{"compound": "ordered Mg₀.₅Cd₀.₅Se₀.₅Te₀.₅", "space_group": "I2₁2₁2₁, orthorhombic", "method": "PET-OMAD-S (machine-learned potential)", "lowest zone-center optical phonon frequency (negative if imaginary) [cm^-1]": 40.29, "mean coefficient of linear thermal expansion at T = 300 K [×10⁻⁶ K⁻¹]": 2.941, "average Grüneisen parameter at 300 K": 0.284, "Cp (300 K) [J/(mol K)]": 47.58, "entropy S at T = 298.15 K [J/(mol K)]": 83.46}
{"compound": "Pd₇AuP₂", "space_group": "I4/mmm, tetragonal", "method": "DFT (r2SCAN)", "E above hull [meV per atom]": 42, "cohesive energy per atom [eV per atom]": 4.28, "density of states at the Fermi level [per eV per atom]": 0.52, "unrenormalized Sommerfeld coefficient γ0 [mJ/(mol K²)]": 12.2, "calculated density [g/cm^3]": 10.88, "energy of formation including the spin-orbit interaction [eV per atom]": -0.388}
{"compound": "Zr2NiZn", "space_group": "P4/mmm", "method": "DFT (r2SCAN)", "E above hull [meV per atom]": 92, "cohesive energy per atom [eV per atom]": 4.67, "density of states at the Fermi level [per eV per atom]": 0.64, "unrenormalized Sommerfeld coefficient γ0 [mJ/(mol K²)]": 6.04, "calculated density [g/cm^3]": 7.31}
{"compound": "ZnBeO₂", "space_group": "I4̄2d, tetragonal", "method": "DFT (r2SCAN)", "S_vib at 50 K [J/(mol K)]": 2.4, "S_vib at 100 K [J/(mol K)]": 11.6, "S_vib at 200 K [J/(mol K)]": 33.6, "S_vib at 298 K [J/(mol K)]": 56.4, "S_vib at 600 K [J/(mol K)]": 111.2, "S_vib at 1000 K [J/(mol K)]": 158.4}
{"compound": "ScIr2PdB", "space_group": "P4/mmm", "method": "DFT (r2SCAN)", "E above hull [meV per atom]": 109, "cohesive energy per atom [eV per atom]": 6.41, "density of states at the Fermi level [per eV per atom]": 0.13, "unrenormalized Sommerfeld coefficient γ0 [mJ/(mol K²)]": 1.50, "calculated density [g/cm^3]": 12.8, "energy of formation including the spin-orbit interaction [eV per atom]": -0.671}
{"compound": "Ca2Rh2Al", "space_group": "C2/c", "method": "DFT (r2SCAN)", "E above hull [meV per atom]": 10, "cohesive energy per atom [eV per atom]": 4.39, "density of states at the Fermi level [per eV per atom]": 0.39, "unrenormalized Sommerfeld coefficient γ0 [mJ/(mol K²)]": 4.55, "calculated density [g/cm^3]": 5.01}
{"compound": "ordered Y₃CTe₀.₅Se₁.₅", "space_group": "C2/m, monoclinic", "method": "DFT (r2SCAN)", "E above hull [meV per atom]": 44, "cohesive energy per atom [eV per atom]": 5.66, "density of states at the Fermi level [per eV per atom]": 0.36, "unrenormalized Sommerfeld coefficient γ0 [mJ/(mol K²)]": 5.10, "calculated density [g/cm^3]": 5.67, "energy of formation including the spin-orbit interaction [eV per atom]": -1.508}
{"compound": "MnFeCoNi", "space_group": "R3m, rhombohedral", "system": "+3% biaxial strain in the (0001) plane", "method": "PBEsol+DMFT", "electronic specific-heat coefficient γ [mJ/(mol K²)]": 49.92}
{"compound": "PbNb₅Se₈", "space_group": "C2/m, monoclinic", "method": "DFT (r2SCAN)", "E above hull [meV per atom]": 87, "cohesive energy per atom [eV per atom]": 4.84, "density of states at the Fermi level [per eV per atom]": 0.33, "unrenormalized Sommerfeld coefficient γ0 [mJ/(mol K²)]": 10.9, "calculated density [g/cm^3]": 7.31, "energy of formation including the spin-orbit interaction [eV per atom]": -0.895}
{"compound": "HfFe₄Pd", "space_group": "F4̄3m, cubic", "method": "DFT (r2SCAN)", "E above hull [meV per atom]": 110, "cohesive energy per atom [eV per atom]": 5.03, "density of states at the Fermi level [per eV per atom]": 0.87, "unrenormalized Sommerfeld coefficient γ0 [mJ/(mol K²)]": 12.24, "calculated density [g/cm^3]": 10.29, "energy of formation including the spin-orbit interaction [eV per atom]": -0.176}
{"compound": "Sc₄HfN₅", "space_group": "Immm, orthorhombic", "method": "DFT (r2SCAN)", "E above hull [meV per atom]": 6, "cohesive energy per atom [eV per atom]": 6.83, "density of states at the Fermi level [per eV per atom]": 0.13, "unrenormalized Sommerfeld coefficient γ0 [mJ/(mol K²)]": 3.2, "calculated density [g/cm^3]": 6.25, "energy of formation including the spin-orbit interaction [eV per atom]": -2.184}
{"compound": "Co₂In₂SnBi", "space_group": "Cm, monoclinic", "method": "PBEsol+DMFT", "electronic specific-heat coefficient γ [mJ/(mol K²)]": 15.642}
{"compound": "SrRuFeGe₂", "space_group": "F222, orthorhombic", "method": "PBEsol+DMFT", "electronic specific-heat coefficient γ [mJ/(mol K²)]": 55.75}
{"compound": "Cr₃MnRh₁₂", "space_group": "P4/mmm, tetragonal", "method": "DFT (r2SCAN)", "E above hull [meV per atom]": 4, "cohesive energy per atom [eV per atom]": 5.10, "density of states at the Fermi level [per eV per atom]": 1.05, "unrenormalized Sommerfeld coefficient γ0 [mJ/(mol K²)]": 39.5, "calculated density [g/cm^3]": 11.02}
{"compound": "Ta2NbGa2", "space_group": "P4/mbm", "system": "(100) surface, 3.4 Å film", "method": "PBEsol+DMFT", "electronic specific-heat coefficient γ [mJ/(mol K²)]": 12.645}
{"compound": "Hg₂SnSe₄", "space_group": "I4̄, tetragonal", "method": "r²SCAN+rVV10", "S_vib at 50 K [J/(mol K)]": 70.7, "S_vib at 100 K [J/(mol K)]": 147.0, "S_vib at 200 K [J/(mol K)]": 251.3, "S_vib at 298 K [J/(mol K)]": 317.1, "S_vib at 600 K [J/(mol K)]": 436.8, "S_vib at 1000 K [J/(mol K)]": 525.7}
{"compound": "D022 NbAl₃", "space_group": "I4/mmm, tetragonal", "system": "-1% biaxial strain in the (110) plane", "method": "PBEsol+DMFT", "electronic specific-heat coefficient γ [mJ/(mol K²)]": 1.600}
{"compound": "NiSnS", "space_group": "P2₁3, cubic", "method": "DFT (r2SCAN)", "E above hull [meV per atom]": 0.0, "cohesive energy per atom [eV per atom]": 4.04, "density of states at the Fermi level [per eV per atom]": 0.10, "unrenormalized Sommerfeld coefficient γ0 [mJ/(mol K²)]": 0.72, "calculated density [g/cm^3]": 6.83, "energy of formation including the spin-orbit interaction [eV per atom]": -0.418}
{"compound": "CaZn4", "space_group": "I4/mmm", "method": "DFT (r2SCAN)", "E above hull [meV per atom]": 85, "cohesive energy per atom [eV per atom]": 1.78, "density of states at the Fermi level [per eV per atom]": 0.29, "unrenormalized Sommerfeld coefficient γ0 [mJ/(mol K²)]": 3.45, "calculated density [g/cm^3]": 5.66}
{"compound": "Mg₂PdO₄", "space_group": "Imma, orthorhombic", "method": "DFT (r2SCAN)", "Cv (T = 50 K) [J/(mol K)]": 8.4, "Cv (T = 100 K) [J/(mol K)]": 34.3, "Cv (T = 200 K) [J/(mol K)]": 91.7, "Cv (T = 298 K) [J/(mol K)]": 125.3, "Cv (T = 600 K) [J/(mol K)]": 159.6, "Cv (T = 1000 K) [J/(mol K)]": 168.7}
{"compound": "Pd13Au3", "space_group": "Amm2", "method": "DFT (r2SCAN)", "E above hull [meV per atom]": 11, "cohesive energy per atom [eV per atom]": 4.00, "density of states at the Fermi level [per eV per atom]": 1.28, "unrenormalized Sommerfeld coefficient γ0 [mJ/(mol K²)]": 48.3, "calculated density [g/cm^3]": 13.28, "energy of formation including the spin-orbit interaction [eV per atom]": -0.037}
{"compound": "BaPdP₂", "space_group": "Cmcm, orthorhombic", "method": "DFT (r2SCAN)", "E above hull [meV per atom]": 118, "cohesive energy per atom [eV per atom]": 4.10, "density of states at the Fermi level [per eV per atom]": 0.31, "unrenormalized Sommerfeld coefficient γ0 [mJ/(mol K²)]": 2.88, "calculated density [g/cm^3]": 5.97}
{"compound": "In₃Sb", "space_group": "Pmmm, orthorhombic", "method": "r²SCAN+rVV10", "E above hull [meV per atom]": 145, "cohesive energy per atom [eV per atom]": 2.64, "density of states at the Fermi level [per eV per atom]": 0.38, "unrenormalized Sommerfeld coefficient γ0 [mJ/(mol K²)]": 3.64, "calculated density [g/cm^3]": 7.27, "energy of formation including the spin-orbit interaction [eV per atom]": 0.046}
{"compound": "ordered Hg₀.₅Zn₀.₅Se", "space_group": "I4̄2d, tetragonal", "method": "r²SCAN+rVV10", "Cv (T = 50 K) [J/(mol K)]": 21.6, "Cv (T = 100 K) [J/(mol K)]": 36.4, "Cv (T = 200 K) [J/(mol K)]": 45.6, "Cv (T = 298 K) [J/(mol K)]": 47.8, "Cv (T = 600 K) [J/(mol K)]": 49.4, "Cv (T = 1000 K) [J/(mol K)]": 49.8}
{"compound": "amorphous IGTO (Sn:Ga:In = 34:33:33)", "method": "r²SCAN+rVV10", "remark": "a learned potential made the glass", "phonon entropy at 300 K [k_B per atom]": 2.44, "zero-point vibrational energy [meV per atom]": 67.0}
{"compound": "Ni₃In₇ with 1 of 6 Ni atoms replaced by Zn", "method": "DFT (r2SCAN)", "relative volume change upon formation from the pure elements [%]": -8.56, "enthalpy of formation [eV/atom]": -0.144, "E_hull (compound itself excluded from the hull) [eV/atom]": 0.012}
{"compound": "CsPtNpO₆", "space_group": "Imma, orthorhombic", "method": "DFT (r2SCAN)", "E above hull [meV per atom]": 57, "cohesive energy per atom [eV per atom]": 5.00, "density of states at the Fermi level [per eV per atom]": 0.63, "unrenormalized Sommerfeld coefficient γ0 [mJ/(mol K²)]": 13.32, "calculated density [g/cm^3]": 7.43, "energy of formation including the spin-orbit interaction [eV per atom]": -1.968}
{"compound": "MgIn2S4", "space_group": "I-42m", "method": "r²SCAN+rVV10", "Cv (T = 50 K) [J/(mol K)]": 46.9, "Cv (T = 100 K) [J/(mol K)]": 89.6, "Cv (T = 200 K) [J/(mol K)]": 139.3, "Cv (T = 298 K) [J/(mol K)]": 156.8, "Cv (T = 600 K) [J/(mol K)]": 170.1, "Cv (T = 1000 K) [J/(mol K)]": 172.9}
{"compound": "Zn₃BeTe₄", "space_group": "P4̄3m, cubic", "method": "r²SCAN+rVV10, harmonic", "highest phonon frequency calculated with r2SCAN [cm^-1]": 431, "vibrational contribution to the entropy at 298 K using the r²SCAN functional [J/(mol K)]": 296.0, "max. imag. phonon freq. (r2SCAN, listed as negative, 0 if none) [cm^-1]": 0, "RMS displacement of Te along one axis at 0 K (r2SCAN) [Å]": 0.0384, "mean vibration frequency of tellurium atoms with the r²SCAN meta-GGA [cm^-1]": 118, "r²SCAN average force constant of tellurium [N/m]": 131}
{"compound": "MgPd₆Au₅", "space_group": "Immm, orthorhombic", "method": "DFT (r2SCAN)", "E above hull [meV per atom]": 10, "cohesive energy per atom [eV per atom]": 3.87, "density of states at the Fermi level [per eV per atom]": 0.45, "unrenormalized Sommerfeld coefficient γ0 [mJ/(mol K²)]": 12.8, "calculated density [g/cm^3]": 14.19, "energy of formation including the spin-orbit interaction [eV per atom]": -0.260}
{"compound": "YTe", "space_group": "P6₃/mmc, hexagonal", "method": "r²SCAN+rVV10", "E above hull [meV per atom]": 19, "cohesive energy per atom [eV per atom]": 4.98, "density of states at the Fermi level [per eV per atom]": 0.63, "unrenormalized Sommerfeld coefficient γ0 [mJ/(mol K²)]": 2.96, "calculated density [g/cm^3]": 6.13, "energy of formation including the spin-orbit interaction [eV per atom]": -1.550}
{"compound": "Ti3P-type Nb₃Si", "space_group": "P4₂/n, tetragonal", "method": "DFT (r2SCAN)", "S_vib at 50 K [J/(mol K)]": 6.8, "S_vib at 100 K [J/(mol K)]": 30.0, "S_vib at 200 K [J/(mol K)]": 76.4, "S_vib at 298 K [J/(mol K)]": 110.4, "S_vib at 600 K [J/(mol K)]": 176.0, "S_vib at 1000 K [J/(mol K)]": 226.4}